Simulation summary

| formula | symmetry | theory | result |
|---|---|---|---|
| monoclinic CaCu2Sn2 | C2/m | DFT-r2SCAN | percent expansion of the a axis for 1% volume expansion 0.36; Δb/b (%) per 1% ΔV/V 0.38; linear strain along c (%) per 1% increase in volume 0.24 |
| hexagonal YMgAg | P-62m | DFT-r2SCAN | percent expansion of the a axis for 1% volume expansion 0.35; linear strain along c (%) per 1% increase in volume 0.30 |
| orthorhombic Cu2HgSnSe2S2 | Fmm2 | DFT-r2SCAN | percent expansion of the a axis for 1% volume expansion 0.36; Δb/b (%) per 1% ΔV/V 0.31; linear strain along c (%) per 1% increase in volume 0.33 |
| orthorhombic GaVO4 | Cmcm | DFT-r2SCAN | percent expansion of the a axis for 1% volume expansion 0.12; Δb/b (%) per 1% ΔV/V 0.47; linear strain along c (%) per 1% increase in volume 0.41 |
| Ba3PdAl10O20 | C2/m | DFT-r2SCAN | percent expansion of the a axis for 1% volume expansion 0.41; Δb/b (%) per 1% ΔV/V 0.31; linear strain along c (%) per 1% increase in volume 0.30 |
| triclinic BaSc2(SeO3)4 | P-1 | DFT-r2SCAN | percent expansion of the a axis for 1% volume expansion 0.11; Δb/b (%) per 1% ΔV/V 0.62; linear strain along c (%) per 1% increase in volume 0.21 |
| β-CdP2 | - | DFT-r2SCAN | percent expansion of the a axis for 1% volume expansion 0.36; linear strain along c (%) per 1% increase in volume 0.27 |
| rhombohedral Hf2CN | R-3m | DFT-r2SCAN | percent expansion of the a axis for 1% volume expansion 0.33; linear strain along c (%) per 1% increase in volume 0.34 |
| 4Ha-TaSe2 | - | r²SCAN+rVV10 | percent expansion of the a axis for 1% volume expansion 0.13; linear strain along c (%) per 1% increase in volume 0.74 |
| rhombohedral In3GaO6 | R-3 | DFT-r2SCAN | percent expansion of the a axis for 1% volume expansion 0.30; linear strain along c (%) per 1% increase in volume 0.40 |
| monoclinic Sc2Se2S | C2/m | DFT-r2SCAN | percent expansion of the a axis for 1% volume expansion 0.33; Δb/b (%) per 1% ΔV/V 0.31; linear strain along c (%) per 1% increase in volume 0.37 |
| ThRh2 | P63/mmc | DFT-r2SCAN | percent expansion of the a axis for 1% volume expansion 0.29; linear strain along c (%) per 1% increase in volume 0.42 |
| hexagonal HoCuIn | P-62m | DFT-r2SCAN | percent expansion of the a axis for 1% volume expansion 0.30; linear strain along c (%) per 1% increase in volume 0.39 |
| trigonal BiGeSbO6 | P312 | DFT-r2SCAN | percent expansion of the a axis for 1% volume expansion 0.22; linear strain along c (%) per 1% increase in volume 0.56 |
| BaP3 | C2/m | r²SCAN+rVV10 | percent expansion of the a axis for 1% volume expansion 0.37; Δb/b (%) per 1% ΔV/V 0.31; linear strain along c (%) per 1% increase in volume 0.25 |
| BaRuIrO6 | P312 | DFT-r2SCAN | percent expansion of the a axis for 1% volume expansion 0.14; linear strain along c (%) per 1% increase in volume 0.73 |